compound & symmetry & case & method & remark & result \\
\hline
Sr2Cu2ZnO2Se2 & #139 & n-type carriers & HSE06 + spin-orbit coupling & - & maximum PF/τ at 300 K 1.8 ×10¹⁰ W/(m K² s); maximum PF/τ at 600 K 4.9 ×10¹⁰ W/(m K² s); maximum PF/τ at 900 K 8.7 ×10¹⁰ W/(m K² s) \\
Sr2Mg2As3 & C2/m & electrons & HSE06 + spin-orbit coupling & - & maximum PF/τ at 300 K 8.2 ×10¹⁰ W/(m K² s); maximum PF/τ at 600 K 14 ×10¹⁰ W/(m K² s); maximum PF/τ at 900 K 16 ×10¹⁰ W/(m K² s) \\
SrMgGe & #62 & p-type carriers & HSE06 + spin-orbit coupling & - & peak thermoelectric power factor per relaxation time at 300 K for a thermopower magnitude of 100 μV/K or more 4.3 ×10¹⁰ W/(m K² s); peak thermoelectric power factor per relaxation time at 600 K for a thermopower magnitude of 100 μV/K or more 18 ×10¹⁰ W/(m K² s) \\
AgHg2InS4 & Cm & holes & HSE06 + spin-orbit coupling & - & maximum PF/τ at 300 K 6.3 ×10¹⁰ W/(m K² s); maximum PF/τ at 600 K 19 ×10¹⁰ W/(m K² s); maximum PF/τ at 900 K 32 ×10¹⁰ W/(m K² s) \\
La2BiInO7 & #74 & n-type carriers & r²SCAN + spin-orbit coupling & - & maximum PF/τ at 300 K 2.6 ×10¹⁰ W/(m K² s); maximum PF/τ at 600 K 7.0 ×10¹⁰ W/(m K² s); maximum PF/τ at 900 K 12 ×10¹⁰ W/(m K² s) \\
BaIn2Se2S2 & #66 & p-type carriers & r²SCAN + spin-orbit coupling & - & maximum PF/τ at 300 K 6.7 ×10¹⁰ W/(m K² s); maximum PF/τ at 600 K 18 ×10¹⁰ W/(m K² s); maximum PF/τ at 900 K 27 ×10¹⁰ W/(m K² s) \\
2H-AgInO2 & P63/mmc & electrons & HSE06 + spin-orbit coupling & - & maximum PF/τ at 300 K 2.4 ×10¹⁰ W/(m K² s); maximum PF/τ at 600 K 6.7 ×10¹⁰ W/(m K² s); maximum PF/τ at 900 K 13 ×10¹⁰ W/(m K² s) \\
Ti3O3N2 & #63 & n-type carriers & HSE06 + spin-orbit coupling & - & maximum PF/τ at 300 K 11 ×10¹⁰ W/(m K² s); maximum PF/τ at 600 K 28 ×10¹⁰ W/(m K² s); maximum PF/τ at 900 K 43 ×10¹⁰ W/(m K² s) \\
ordered Sr0.5Ca0.5As & #189 & n-type carriers & r²SCAN + spin-orbit coupling & The undoped crystal's own electrons and holes change the coefficient by 10 μV/K or more up to 10¹⁸ per cm³ at 300 K, up to 10¹⁹ at 600 K and up to 10²⁰ at 900 K, and the second set's often at heavier doping and lower temperature too. Those values hang on the gap, and on giving electrons and holes the same relaxation time. r2SCAN usually makes a gap too narrow. HSE06 gives these bands a gap of 0.57 eV & maximum PF/τ at 300 K 45 ×10¹⁰ W/(m K² s); maximum PF/τ at 600 K 73 ×10¹⁰ W/(m K² s); maximum PF/τ at 900 K 98 ×10¹⁰ W/(m K² s) \\
Sr2ScInS5 & #36 & p-type carriers & r²SCAN + spin-orbit coupling & - & peak thermoelectric power factor per relaxation time at 300 K for a thermopower magnitude of 100 μV/K or more 4.7 ×10¹⁰ W/(m K² s) \\
SrAgAs & #194 & n-type carriers & HSE06 + spin-orbit coupling & - & maximum PF/τ at 300 K 6.9 ×10¹⁰ W/(m K² s); maximum PF/τ at 600 K 27 ×10¹⁰ W/(m K² s); maximum PF/τ at 900 K 62 ×10¹⁰ W/(m K² s) \\
InGa2N3 & #9 & n-type carriers & HSE06 + spin-orbit coupling & - & maximum PF/τ at 300 K 1.6 ×10¹⁰ W/(m K² s); maximum PF/τ at 600 K 4.3 ×10¹⁰ W/(m K² s); maximum PF/τ at 900 K 7.7 ×10¹⁰ W/(m K² s) \\